DFT results

orthorhombic IrZr2Sc in Immm, No. 71 was studied in r²SCAN, where its Drude plasma frequency equals 4.27 eV, its vF,rms equals 4.30 ×10⁵ m/s, its ρ0 × λ equals 12.7 ×10⁻¹⁶ Ω m², its lowest free-carrier plasma energy equals 3.37 eV, its largest principal plasma frequency equals 5.43 eV and its figure of merit ρλ along the optimal transport axis equals 8.33 ×10⁻¹⁶ Ω m².